r2SCAN gives NdP$_3$O$_9$·3H$_2$O [No. 174] a Nd 5d orbital occupancy per atom of 1.1, a Nd 5d-band center vs. VBM (occupied states) of -3.59 eV, a H 1s orbital occupancy per atom of 0.3, a H 1s-band center vs. VBM (occupied states) of -6.19 eV, a P 3p orbital occupancy per atom of 1.1 and a P 3p-band center vs. VBM (occupied states) of -5.64 eV.
r2SCAN predicts that LaIn [No. 63] has a La 5d orbital occupancy per atom of 2.2, a lanthanum 5d band centre (filled states only, Fermi level at zero) of -1.58 eV, a La 4f orbital occupancy per atom of 0.1, a lanthanum 4f band centre (filled states only, Fermi level at zero) of -1.02 eV, an In 5s orbital occupancy per atom of 1.1 and an indium 5s band centre (filled states only, Fermi level at zero) of -5.52 eV.
r2SCAN gives Ba$_2$Zn$_3$InGa$_4$ [No. 115] an In 5p orbital occupancy per atom of 2.4, an indium 5p band centre (filled states only, Fermi level at zero) of -3.35 eV, a Ga 4s orbital occupancy per atom of 1.5, a gallium 4s band centre (filled states only, Fermi level at zero) of -5.92 eV, a Ga 4p orbital occupancy per atom of 2.8 and a gallium 4p band centre (filled states only, Fermi level at zero) of -2.32 eV.
r2SCAN predicts that NbW [P4/nmm] has a Nb 4d orbital occupancy per atom of 4.3, a niobium 4d band centre (filled states only, Fermi level at zero) of -1.98 eV, a W 5d orbital occupancy per atom of 4.9 and a tungsten 5d band centre (filled states only, Fermi level at zero) of -2.27 eV.
r2SCAN gives Cu6Zn3Al [P21/m] a Cu 3d orbital occupancy per atom of 9.8, a copper 3d band centre (filled states only, Fermi level at zero) of -3.46 eV, a Zn 3d orbital occupancy per atom of 10, a zinc 3d band centre (filled states only, Fermi level at zero) of -7.80 eV, an Al 3p orbital occupancy per atom of 2.9 and an aluminum 3p band centre (filled states only, Fermi level at zero) of -4.21 eV.
r2SCAN+rVV10 predicts that Rb$_2$KAg$_3$As$_2$ [No. 166] has an As 4s orbital occupancy per atom of 1.8, an As 4s-band center vs. VBM (occupied states) of -9.60 eV, an As 4p orbital occupancy per atom of 4.4 and an As 4p-band center vs. VBM (occupied states) of -1.20 eV.
r2SCAN+rVV10 predicts that TiTe$_3$ [No. 11] has a Ti 3d orbital occupancy per atom of 2.9, a titanium 3d band centre (filled states only, Fermi level at zero) of -1.97 eV, a Te 5s orbital occupancy per atom of 1.9, a tellurium 5s band centre (filled states only, Fermi level at zero) of -11.31 eV, a Te 5p orbital occupancy per atom of 4.2 and a tellurium 5p band centre (filled states only, Fermi level at zero) of -2.98 eV.
r2SCAN predicts that GdAu$_2$ [No. 139] has a Gd 5d orbital occupancy per atom of 2.3, a gadolinium 5d band centre (filled states only, Fermi level at zero) of -3.10 eV, a Gd 4f orbital occupancy per atom of 7.0, a gadolinium 4f band centre (filled states only, Fermi level at zero) of -5.60 eV, an Au 5d orbital occupancy per atom of 9.6 and a gold 5d band centre (filled states only, Fermi level at zero) of -4.82 eV.